When Co1 Ga1 Pd1 (Pnma, orthorhombic) (elements: Co and Pd) is calculated with r2SCAN, the formation energy E_f of the most favorable Co–Pd swap defect is -0.13 eV. We ran r2SCAN+rVV10 on O8 Tc2 Y1 (P-3m1, trigonal) and found that its d_NN(Tc–O) is 1.70 Å and its d_NN(Y–O) is 2.24 Å. We ran r2SCAN+rVV10 on In4 S7 Sc1 (C2/m, monoclinic) and found that its compression modulus is 53 GPa. When As1 Ca2 Cu2 Sb1 (Amm2, orthorhombic) is calculated with HSEsol, the volume per atom is 21.2 Å3/atom. We ran r2SCAN on Co3 Ni1 P4 Y2 (P-4m2, tetragonal) and found that its P 3p-band center vs. E_F (occupied states) is -4.77 eV. We ran HSE06+BSE on MgHe2TiF6 (Fm-3m) and found that its binding energy of the lowest zero-momentum exciton is 3.503 eV, its lowest bright exciton energy is 4.730 eV and its n(589 nm) with excitonic effects is 1.575. When Pd7 Sn2 Y1 (I4/mmm, tetragonal) is calculated with r2SCAN, the imaginary part of the interband dielectric function at 0.5 eV is 46, the imaginary part of the interband dielectric function at 0.75 eV is 33, the imaginary part of the interband dielectric function at 1 eV is 20, the imaginary part of the interband dielectric function at 1.25 eV is 18, the imaginary part of the interband dielectric function at 1.5 eV is 19 and the imaginary part of the interband dielectric function at 2 eV is 26. We ran r2SCAN with spin–orbit coupling on Fe2 Hf2 Zr3 (C2/m, monoclinic) and found that its magnetocrystalline anisotropy energy per unit volume is 0.74 MJ/m³ and its magneto-crystalline anisotropy energy E_MCA is 0.31 meV per magnetic atom.